First-principles data

Task: estimate the r2SCAN result for neodymium aluminum oxide perovskite (R3̄c).
Answer: C11 383 GPa, C12 138 GPa, C13 99.9 GPa, C33 426 GPa, C44 129 GPa and C14 35.2 GPa

Task: estimate the r2SCAN result for a (100)-oriented surface of zinc scandium sulfide ZnSc₂S₄ (Fd3̄m) (remark: may be polar).
Answer: γ_surf 0.80 J m-2